Simulation summary

When TiVOs6B16 (#38) is calculated with r²SCAN, the cell volume V (48 atoms) is 428.2 Å³.